DFT results

When K2PdCl2F2 (space group #65) is calculated with DFT (r2SCAN), the magnetic moment is 0.00 μB/formula unit. When La2MgCo2 (space group #65) is calculated with DFT (r2SCAN), the magnetic moment is 0.00 μB/formula unit. We ran r2SCAN+rVV10 on KBSe3 (space group #9) and found that its magnetic moment is 0.00 μB/formula unit. We ran HISS on Ba4CoCuO6 (space group #12) (remark: another spin order may be lower) and found that its total spin moment is 2.00 μB/formula unit. When SrFe2O4 (space group #36) is calculated with hybrid DFT (HSE06), the magnetic moment per formula unit is 0.00 μB. When MgVO3 (space group #2) is calculated with r2SCAN+rVV10, the magnetic moment is 0.00 μB per formula unit. When Li4MgSiTe4I2 (space group C222) is calculated with r2SCAN+rVV10, the magnetic moment is 0.00 μB per formula unit. We ran r2SCAN+U on Na5Al3Cr2O10 (space group #2) and found that its magnetic moment is 0.00 μB per formula unit. We ran DFT (r2SCAN) on Zr3Fe2H9 (space group P2/m) and found that its magnetic moment per formula unit is 0.00 μB. We ran DFT (r2SCAN) on ZnBe3O4 (space group #121) and found that its total magnetic moment per formula unit is 0.00 μB. We ran DFT (r2SCAN) on FeMn4 (space group #87) and found that its total magnetic moment is 0.00 μB/formula unit. When Hf2VSnSe8 (space group #164) is calculated with DFT (PBE) (remark: another spin order may be lower), the total magnetic moment per formula unit is 1.13 μB.